First-principles data

Calculations on a hexagonal Ba2Zn6Ge3(10-10) slab (P-62m, No. 189) with DFT-r2SCAN (remark: on (10−10), N next to Ba, H to Ba and Ge) yield a kinetic barrier to dissociation of surface-bound NH3 with the r2SCAN meta-GGA of 1.17 eV, a r2SCAN E_act for surface dissociation of NH3 (gas-phase initial state) of 0.41 eV and a r2SCAN saddle-point energy for NH3 dissociation of 0.408 eV.
Calculations on a rocksalt lanthanum monoxide(100) slab with DFT-r2SCAN (remark: on (100), next to La) yield a kinetic barrier to dissociation of surface-bound NH3 with the r2SCAN meta-GGA of 1.15 eV, a r2SCAN E_act for surface dissociation of NH3 (gas-phase initial state) of 0.44 eV, a dissociative chemisorption energy of NH3 with fragments on neighbouring sites at the r²SCAN level of -1.44 eV and a r2SCAN saddle-point energy for NH3 dissociation of 0.443 eV.